Computed values

r²SCAN run on Li2BaSr2Sc2O5Te2 (space group I4/mmm) finished: net spin moment = 0.0 μ_B/atom
r²SCAN run on Ba2MgF6 (space group P-3m1) finished: rms displacement of Ba along c at 298 K = 0.083 Å, rms thermal displacement of Ba atoms normal to the c axis at 298 K = 0.089 Å, rms displacement of Mg along c at 298 K = 0.094 Å, rms thermal displacement of Mg atoms normal to the c axis at 298 K = 0.077 Å, rms displacement of F along c at 298 K = 0.107 Å, rms thermal displacement of F atoms normal to the c axis at 298 K = 0.115 Å
r2SCAN with HSE06 band edges run on BaZrO3 (space group I4/mcm), interstitial H, in the growth that favours it most finished: charge-state +1 formation energy (EF at the VB maximum) = -1.42 eV, charge-state -1 formation energy (EF at the VB maximum) = 6.37 eV
HSE06+D3 run on CS2 (space group R-3m) finished: D_calc = 1.397 g/cc, average nearest-neighbor distance ⟨dNN⟩ = 1.541 Å, unit-cell parameter a = 6.783 Å, c = 6.813 Å, mean distance between the S site and its first-shell neighbors = 1.541 Å [experimental value: CS2 (Cmce): density = 1.554 g/cm³]
PBEsol+D3(BJ) run on Ba3Sr3S2Te2Se2 (space group P2/m) finished: ΔEf = -2.1 eV atom⁻¹
r²SCAN run on Mg2PtZn6 (space group C2/m) finished: PDOS(EF) of platinum 5d orbitals per eV per atom of Pt = 0.16, PDOS(EF) of zinc 3d orbitals per eV per atom of Zn = 0.006
r2SCAN+rVV10 run on Pb2PtBr8 (space group C2/m) finished: ΔEf = -0.7 eV atom⁻¹
r²SCAN run on Ba3Sc2O5F2 (space group I4/mmm) finished: bulk modulus K = 100 GPa
r2SCAN+rVV10 shifted to the HSE06 gap run on CaAs4 (space group P41212) finished: calculated absorption edge offset above Eg = 0.13 eV, photon energy hν at the 10 per micron onset of direct absorption = 2.38 eV, direct contribution to the absorption coefficient at 589 nm = 3.7 per μm, ideal solar cell efficiency η (thickness L = 0.5 μm, direct absorption) = 23.6 %
HSE06 run on Zr3VRu4 (space group Im-3m) finished: ΔEf = -0.8 eV atom⁻¹
r2SCAN+U run on La4Co3MnO12 (space group P-1) finished: atomic volume = 12 A^3/atom
r2SCAN+rVV10 run on CsFeZrSe3 (space group P21/m) finished: splitting between the top valence band and the next same-spin band = 0.00 eV
r²SCAN run on MgZrMoO6 (space group P42nm) (remark: has imaginary modes; without LO-TO splitting) finished: highest-frequency Γ mode without LO–TO splitting = 849 cm^-1
r2SCAN+rVV10 run on C3H4CuN3S (space group P21/c) finished: modulus of elasticity in shear = 12.4 GPa, Young modulus = 32.1 GPa, Poisson's ratio = 0.30, D_calc = 2.51 g/cc, hydrostatic bulk modulus = 23.6 GPa, universal elastic anisotropy (AU) = 2.3
r²SCAN run on Mg5CdS6(131) (space group C2/m) finished: surface energy per unit area = 0.5 J m⁻²
r2SCAN+D3(BJ) run on Hf3Ti2S4Se6 (space group Cm), 2D sheet, 1 layer finished: ΔEf = -1.5 eV atom⁻¹